With r2SCAN meta-GGA, we obtain for CsH2PO2 in Pnma a Cs 5p orbital occupancy per atom of 6.0, a centroid of the occupied Cs 5p PDOS (E_VBM = 0) of -5.80 eV, a H 1s orbital occupancy per atom of 1.1, a centroid of the occupied H 1s PDOS (E_VBM = 0) of -3.68 eV, a P 3p orbital occupancy per atom of 1.9 and a centroid of the occupied P 3p PDOS (E_VBM = 0) of -4.64 eV.

Calculations on MgSiP2 in Pna21 (600 K) with r2SCAN meta-GGA yield an a-axis lattice thermal conductivity of 9.4 W/(m·K), a κL along b of 10 W/(m·K) and a κL along c of 9.5 W/(m·K).

Calculations on C7H7NO3 in P-1 with r2SCAN+rVV10 yield an energy separation between the two highest valence bands of 0.17 eV.

With r2SCAN meta-GGA, we obtain for Y2MgAg4Al3 in P-4m2 a nearest-neighbour bond length d(Ag–Al) of 2.49 Å, a nearest-neighbour bond length d(Mg–Ag) of 2.67 Å and a nearest-neighbour bond length d(Y–Al) of 3.27 Å.